Simulation summary

V₄AlSn [P4/mmm] by DFT-r2SCAN -> ħω_p 2.06 eV, rms band velocity at the Fermi level 1.57 ×10⁵ m/s, figure of merit ρ0λ 20.3 ×10⁻¹⁶ Ω m², minimum plasma frequency 0.91 eV, ωp,max 2.45 eV, ρ0λ along the best axis 14.6 ×10⁻¹⁶ Ω m²